First-principles data

crystal & symmetry & case & method & remark & result \\
\hline
Sc2MoS & R-3m & - & GGA-PBEsol & - & volume 17.8 Å³ per atom \\
hexagonal Ti2SbP & P6_3/mmc & - & GGA-PBEsol & - & density 5.91 g/cm³; energy above competing phases -30 meV/atom; states at Fermi level 0.33 per eV per atom \\
cubic gadolinium stannate & Fd-3m & neutral Sn vacancy, Sn-rich & r²SCAN & - & formation energy 11.09 eV \\
rhombohedral TeSe2 & R-3m & (10-110) facet, Se-terminated, with Te beneath & r2SCAN+rVV10 & - & outer atoms move out from slab middle (Se) -0.05 Å \\
monoclinic MgCrCl4 & C2/c & - & r2SCAN+U+rVV10 & - & hole mass (along b) 5.0 m_e; hole mass (along c) 6.5 m_e \\
tetragonal LaNiRhIn2 & P4/nmm & - & r²SCAN & - & mean Bader charge (La) 1.57 e; mean Bader charge (Ni) -0.72 e; mean Bader charge (Rh) -0.91 e; mean Bader charge (In) 0.03 e \\
tetragonal Ag9ZnIn2 & P4/mmm & - & r²SCAN & - & highest phonon energy 22 meV \\
monoclinic OsW2Te4 & C2/m & - & r2SCAN+rVV10 & - & volume 21.9 Å³ per atom \\
alpha-PtO2 & P-3m1 & - & r2SCAN+D3(BJ) & - & lowest optical phonon at the zone centre (negative if imaginary) 523.2 cm⁻¹ \\
orthorhombic RuOF3 & P2_12_12_1 & - & r²SCAN & - & distance to the next valence band of its spin 0.00 eV \\
trigonal K2IrCuH6 & P-3m1 & - & r²SCAN & - & cohesive energy with spin-orbit coupling 2.95 eV/atom \\
hexagonal YNb4S8 & P6_3/mmc & - & r²SCAN & - & formation energy -1.56 eV per atom \\
triclinic Li4CrWPo2O12 & P1 & - & r²SCAN & - & theoretical band gap 1.57 eV \\
Zr4AgAu3 & P4mm & - & r²SCAN & - & mean Bader charge (Zr) 0.99 e; mean Bader charge (Ag) -0.62 e; mean Bader charge (Au) -1.12 e \\
tetragonal W2MnB2 & P4/mbm & - & r2SCAN+rVV10 & - & shear modulus 212 GPa; Young's modulus 520 GPa \\
RuSbP & Pmn21 & holes & r2SCAN+SOC & The undoped crystal's own electrons and holes change the coefficient by 10 μV/K or more up to 10¹⁸ per cm³ at 300 K, up to 10²⁰ at 600 K and up to 10²⁰ at 900 K, and the second set's often at heavier doping and lower temperature too. Those values hang on the gap, and on giving electrons and holes the same relaxation time. r2SCAN usually makes a gap too narrow. HSE06 gives these bands a gap of 0.61 eV & highest power factor over relaxation time (300 K) 11 ×10¹⁰ W/(m K² s); highest power factor over relaxation time (600 K) 43 ×10¹⁰ W/(m K² s); highest power factor over relaxation time (900 K) 76 ×10¹⁰ W/(m K² s) \\
lapieite (CuNiSbS3) & - & - & r²SCAN & - & volume 18.8 Å³ per atom \\
hexagonal CrMoN2 & P6_3/mmc & - & HSE & - & theoretical band gap 0.00 eV \\
ludwigite-type Ni5SnO4(BO3)2 & Pnma & - & r2SCAN+U & - & sizes of spin moments (with spin-orbit coupling, Ni) 1.69 μB \\
ZnBeO2 & I-42d & at 300 K & r²SCAN & - & lattice thermal conductivity (a) 28 W/(m K); lattice thermal conductivity (b) 28 W/(m K); lattice thermal conductivity (c) 24 W/(m K) \\
InPS4(100) (I-4) on a germanium selenide (100) (Pnma) substrate & - & - & r2SCAN+rVV10 with HSE06 band edges & - & valence offset (film less substrate) -2.41 eV; conduction offset (film less substrate) -0.28 eV \\
monoclinic BiAs3Se6 & P2_1/m & -1.5% biaxial strain in the (001) plane & HSE & - & theoretical band gap 0.98 eV \\
tetragonal In2GaAs3 & I-4m2 & at 300 K & r2SCAN+rVV10 & - & frequency below which heat is carried in 100 nm grains (50%) 56 cm-1; frequency below which heat is carried in 100 nm grains (90%) 130 cm-1 \\
orthorhombic Co6NiPt5 & Immm & - & r²SCAN & - & mean Bader basin volume (Co) 10.1 Å³; mean Bader basin volume (Ni) 10.8 Å³; mean Bader basin volume (Pt) 16.8 Å³ \\